Calculated properties

- Ti₄CuAg (P4/mmm): PBEsol+DMFT electronic heat capacity coefficient γ 10.164 mJ/(mol K²)
- ordered Sc₀.₅In₀.₅N (I4₁/amd): r²SCAN lowest optical phonon at the zone centre (negative if imaginary) 146.1 cm⁻¹, mean linear thermal expansion coefficient at 300 K 8.844 10⁻⁶/K, thermal expansion coefficient across the c axis at 300 K 9.053 10⁻⁶/K, thermal expansion coefficient along the c axis at 300 K 8.425 10⁻⁶/K, mean Grüneisen parameter at 300 K 1.907, heat capacity at constant pressure at 300 K 40.66 J/(mol K)
- CuSn with 5 of 10 Sn atoms replaced by Al: r²SCAN (remark: it fails the test of stability) volume change on forming from the elements 1.06 %, heat of formation -0.0332 eV/atom, energy above competing phases 0.1399 eV/atom
- Nb3W2Mo (Imma): r²SCAN energy above hull 17 meV/atom, cohesive energy 6.88 eV/atom, states at Fermi level 0.56 per eV per atom, unenhanced Sommerfeld coefficient 7.92 mJ/(mol K²), density 12.26 g/cm³, formation energy with spin-orbit coupling -0.057 eV/atom